Simulation summary

1. monoclinic tantalum aluminum silicide (Ta3Al2Si4) (C2): r²SCAN average volume per atom 15 Å^3/atom
2. orthorhombic intermetallic Sr2Au3In2 (Cmcm): r²SCAN average Bader charge of Sr 1.43 e, average Bader charge of Au -1.11 e, average Bader charge of In 0.24 e